Calculated properties

compound & symmetry & case & method & remark & energy relative to the R3m ordering with 50% unlike pairs [meV/atom] \\
\hline
GaZn$_3$Y$_3$La & No. 166 & 50% unlike-species pairs, R-3m ordering & HSE & doubtful: it includes the strain energy of another functional's geometry & -8.527 \\